With PBEsol, we obtain for BeSe (beryllium selenide) (P42/mnm, tetragonal) a lowest optical phonon frequency at Γ (imaginary shown as negative) of 37.91 cm^-1, a heat capacity at constant pressure (300 K) of 39.98 J/(mol K) and an entropy S at T = 298.15 K of 45.36 J/(mol K).

With PBEsol, we obtain for WC-type ruthenium monoboride (RuB) a lowest optical phonon frequency at Γ (imaginary shown as negative) of 556.5 cm^-1, an αV/3 (300 K) of 4.866 10⁻⁶/K, a linear thermal expansion coefficient perpendicular to the c axis at 300 K of 4.911 10⁻⁶/K, an αc at 300 K of 4.774 10⁻⁶/K, a thermodynamic Grüneisen parameter γth at 300 K of 1.569 and a heat capacity at constant pressure (300 K) of 37.14 J/(mol K).

Calculations on Ba2NF (R-3m) with PBEsol yield a lowest optical phonon frequency at Γ (imaginary shown as negative) of 41.87 cm^-1, an αV/3 (300 K) of 21.02 10⁻⁶/K, a linear thermal expansion coefficient perpendicular to the c axis at 300 K of 16.16 10⁻⁶/K, an αc at 300 K of 30.75 10⁻⁶/K, a thermodynamic Grüneisen parameter γth at 300 K of 1.896 and a heat capacity at constant pressure (300 K) of 98.32 J/(mol K).

Calculations on Al2STe2 (Imm2) with PET-OMAD-S (machine-learned potential) yield a lowest optical phonon frequency at Γ (imaginary shown as negative) of 72.73 cm^-1, an αV/3 (300 K) of 6.699 10⁻⁶/K, a thermodynamic Grüneisen parameter γth at 300 K of 0.343, a heat capacity at constant pressure (300 K) of 113.05 J/(mol K) and an entropy S at T = 298.15 K of 171.30 J/(mol K).

With PET-OMAD-S (machine-learned potential), we obtain for Cs2KAlH6 (Fm-3m) a lowest optical phonon frequency at Γ (imaginary shown as negative) of 62.54 cm^-1, an αV/3 (300 K) of 20.99 10⁻⁶/K, a thermodynamic Grüneisen parameter γth at 300 K of 0.927, a heat capacity at constant pressure (300 K) of 151.8 J/(mol K) and an entropy S at T = 298.15 K of 206.6 J/(mol K).

Calculations on BiCa2I (R-3m, rhombohedral) with PBEsol yield a lowest optical phonon frequency at Γ (imaginary shown as negative) of 46.31 cm^-1, an αV/3 (300 K) of 26.08 10⁻⁶/K, a linear thermal expansion coefficient perpendicular to the c axis at 300 K of 22.44 10⁻⁶/K, an αc at 300 K of 33.36 10⁻⁶/K, a thermodynamic Grüneisen parameter γth at 300 K of 1.726 and a heat capacity at constant pressure (300 K) of 101.16 J/(mol K).

Calculations on ZrMg2O4 (C2/m, monoclinic) with PET-OMAD-S (machine-learned potential) yield a lowest optical phonon frequency at Γ (imaginary shown as negative) of 147.6 cm^-1, an αV/3 (300 K) of 7.853 10⁻⁶/K, a thermodynamic Grüneisen parameter γth at 300 K of 1.265, a heat capacity at constant pressure (300 K) of 133.42 J/(mol K) and an entropy S at T = 298.15 K of 121.38 J/(mol K).

With PET-OMAD-S (machine-learned potential), we obtain for MgSnPSb (I212121) a lowest optical phonon frequency at Γ (imaginary shown as negative) of 56.52 cm^-1, an αV/3 (300 K) of 0.098 10⁻⁶/K, a thermodynamic Grüneisen parameter γth at 300 K of 0.010, a heat capacity at constant pressure (300 K) of 92.56 J/(mol K) and an entropy S at T = 298.15 K of 143.44 J/(mol K).

Calculations on SnInAu (F-43m, cubic) with PET-OMAD-S (machine-learned potential) yield a lowest optical phonon frequency at Γ (imaginary shown as negative) of 111.0 cm^-1, an αV/3 (300 K) of 22.61 10⁻⁶/K, a thermodynamic Grüneisen parameter γth at 300 K of 2.693, a heat capacity at constant pressure (300 K) of 77.52 J/(mol K) and an entropy S at T = 298.15 K of 148.89 J/(mol K).

With r²SCAN, we obtain for Ba2Ge (Fm-3m, cubic) a lowest optical phonon frequency at Γ (imaginary shown as negative) of 76.07 cm^-1, an αV/3 (300 K) of 17.30 10⁻⁶/K, a thermodynamic Grüneisen parameter γth at 300 K of 1.214, a heat capacity at constant pressure (300 K) of 75.27 J/(mol K) and an entropy S at T = 298.15 K of 155.01 J/(mol K).

Calculations on Ga2La6NO (Fm-3m, cubic) with r²SCAN yield a lowest optical phonon frequency at Γ (imaginary shown as negative) of 29.41 cm^-1, an αV/3 (300 K) of 9.507 10⁻⁶/K, a thermodynamic Grüneisen parameter γth at 300 K of 1.312, a heat capacity at constant pressure (300 K) of 242.1 J/(mol K) and an entropy S at T = 298.15 K of 410.8 J/(mol K).

With PET-OMAD-S (machine-learned potential), we obtain for InPd2Au (P4/mmm, tetragonal) a lowest optical phonon frequency at Γ (imaginary shown as negative) of 94.14 cm^-1, an αV/3 (300 K) of 17.53 10⁻⁶/K, a thermodynamic Grüneisen parameter γth at 300 K of 3.284, a heat capacity at constant pressure (300 K) of 101.84 J/(mol K) and an entropy S at T = 298.15 K of 162.24 J/(mol K).